First-principles data

According to PBEsol, YGa2 (P6/mmm) (-2.25% biaxial strain in the (11-20) plane) has a lowest zone-centre optic mode frequency (negative when imaginary) of 41.95 1/cm. At the PBEsol level, TiAgMoAl5 (P4/mmm) shows a lowest zone-centre optic mode frequency (negative when imaginary) of 130.3 1/cm.